orthorhombic GdPd (space group Cmcm); r2SCAN; unit cell volume (Z = 4) 184.4 Å³
K6Au4BrCl (space group I4/mmm); MACE-MPA-0 (machine-learned potential); unit cell volume 754.4 Å³; number of formula units Z 2